Calculated properties

Q: What does r2SCAN+U give for 2H-barium nickel trioxide in P63/mmc?
A: The largest electro-optic tensor element rij is 0.00 pm/V, the largest EO figure of merit n³r is 0.00 pm/V and the highest n³r normalized by the relative permittivity in the field direction is 0.00 pm/V.

Q: What does DFT-r2SCAN give for SrSnSi3O9 in P-6c2 (at 600 K)?
A: The cubic anharmonic force as a percentage of the harmonic force at classical thermal displacements is 19, the percentage contribution of four-phonon processes to the scattering of heat-carrying phonons is 11 and the percentage of lattice thermal conductivity from wave-like tunnelling is 28.